DFT results

* CCdFKO₃ (space group P6̄c2), mobile electrons: HSE06 with spin–orbit coupling thermoelectric power (TEP) at 900 K with doping of 1e+18 per cubic centimetre -560 μV K⁻¹, thermoelectric power (TEP) at 900 K with doping of 1e+19 per cubic centimetre -363 μV K⁻¹, thermoelectric power (TEP) at 900 K with doping of 1e+20 per cubic centimetre -177 μV K⁻¹
* TlHPO3 (space group P21/c), electrons: HSE06 with spin–orbit coupling thermoelectric power (TEP) at 900 K with doping of 1e+18 per cubic centimetre -715 μV K⁻¹, thermoelectric power (TEP) at 900 K with doping of 1e+19 per cubic centimetre -517 μV K⁻¹, thermoelectric power (TEP) at 900 K with doping of 1e+20 per cubic centimetre -320 μV K⁻¹, thermoelectric power (TEP) at 900 K with doping of 1e+21 per cubic centimetre -137 μV K⁻¹
* Mg₂OS (space group Pmmn), p-type carriers: r2SCAN with spin–orbit coupling thermoelectric power (TEP) at 900 K with doping of 1e+18 per cubic centimetre 709 μV K⁻¹, thermoelectric power (TEP) at 900 K with doping of 1e+19 per cubic centimetre 510 μV K⁻¹, thermoelectric power (TEP) at 900 K with doping of 1e+20 per cubic centimetre 312 μV K⁻¹, thermoelectric power (TEP) at 900 K with doping of 1e+21 per cubic centimetre 118 μV K⁻¹
* SbScTe₃ (space group Pnma), p-type carriers: HSE06 with spin–orbit coupling thermoelectric power (TEP) at 900 K with doping of 1e+18 per cubic centimetre 420 μV K⁻¹, thermoelectric power (TEP) at 900 K with doping of 1e+19 per cubic centimetre 452 μV K⁻¹, thermoelectric power (TEP) at 900 K with doping of 1e+20 per cubic centimetre 261 μV K⁻¹, thermoelectric power (TEP) at 900 K with doping of 1e+21 per cubic centimetre 88 μV K⁻¹
* CuK₂Se₄Ta (space group Fddd), mobile electrons: HSE06 with spin–orbit coupling thermoelectric power (TEP) at 900 K with doping of 1e+18 per cubic centimetre -759 μV K⁻¹, thermoelectric power (TEP) at 900 K with doping of 1e+19 per cubic centimetre -560 μV K⁻¹, thermoelectric power (TEP) at 900 K with doping of 1e+20 per cubic centimetre -362 μV K⁻¹, thermoelectric power (TEP) at 900 K with doping of 1e+21 per cubic centimetre -163 μV K⁻¹
* Ca₂O₄Zr (space group Pbam), p-type carriers: r2SCAN with spin–orbit coupling thermoelectric power (TEP) at 900 K with doping of 1e+18 per cubic centimetre 832 μV K⁻¹, thermoelectric power (TEP) at 900 K with doping of 1e+19 per cubic centimetre 634 μV K⁻¹, thermoelectric power (TEP) at 900 K with doping of 1e+20 per cubic centimetre 436 μV K⁻¹, thermoelectric power (TEP) at 900 K with doping of 1e+21 per cubic centimetre 239 μV K⁻¹
* NbO₅V (space group Pnma), p-type carriers: r2SCAN with spin–orbit coupling thermoelectric power (TEP) at 900 K with doping of 1e+18 per cubic centimetre 792 μV K⁻¹, thermoelectric power (TEP) at 900 K with doping of 1e+19 per cubic centimetre 594 μV K⁻¹, thermoelectric power (TEP) at 900 K with doping of 1e+20 per cubic centimetre 395 μV K⁻¹, thermoelectric power (TEP) at 900 K with doping of 1e+21 per cubic centimetre 200 μV K⁻¹
* S₄SrY₂ (space group Cmcm), p-type carriers: r2SCAN with spin–orbit coupling thermoelectric power (TEP) at 900 K with doping of 1e+18 per cubic centimetre 720 μV K⁻¹, thermoelectric power (TEP) at 900 K with doping of 1e+19 per cubic centimetre 522 μV K⁻¹, thermoelectric power (TEP) at 900 K with doping of 1e+20 per cubic centimetre 328 μV K⁻¹, thermoelectric power (TEP) at 900 K with doping of 1e+21 per cubic centimetre 160 μV K⁻¹
* indium(III) oxide (In₂O₃) (space group Pbca), mobile electrons: r2SCAN with spin–orbit coupling thermoelectric power (TEP) at 900 K with doping of 1e+18 per cubic centimetre -424 μV K⁻¹, thermoelectric power (TEP) at 900 K with doping of 1e+19 per cubic centimetre -232 μV K⁻¹, thermoelectric power (TEP) at 900 K with doping of 1e+20 per cubic centimetre -80 μV K⁻¹
* Zn₃(AsO₄)₂·4H₂O (space group P1̄), mobile electrons: HSE06 with spin–orbit coupling thermoelectric power (TEP) at 900 K with doping of 1e+18 per cubic centimetre -529 μV K⁻¹, thermoelectric power (TEP) at 900 K with doping of 1e+19 per cubic centimetre -332 μV K⁻¹, thermoelectric power (TEP) at 900 K with doping of 1e+20 per cubic centimetre -152 μV K⁻¹
* Cl₄Cs₂I₂Pd (space group I4/mmm), p-type carriers: HSE06 with spin–orbit coupling thermoelectric power (TEP) at 900 K with doping of 1e+18 per cubic centimetre 726 μV K⁻¹, thermoelectric power (TEP) at 900 K with doping of 1e+19 per cubic centimetre 563 μV K⁻¹, thermoelectric power (TEP) at 900 K with doping of 1e+20 per cubic centimetre 367 μV K⁻¹, thermoelectric power (TEP) at 900 K with doping of 1e+21 per cubic centimetre 185 μV K⁻¹
* zinc orthostannate (Zn₂SnO₄) (space group P4₁22), mobile electrons: r2SCAN with spin–orbit coupling thermoelectric power (TEP) at 900 K with doping of 1e+18 per cubic centimetre -457 μV K⁻¹, thermoelectric power (TEP) at 900 K with doping of 1e+19 per cubic centimetre -263 μV K⁻¹, thermoelectric power (TEP) at 900 K with doping of 1e+20 per cubic centimetre -101 μV K⁻¹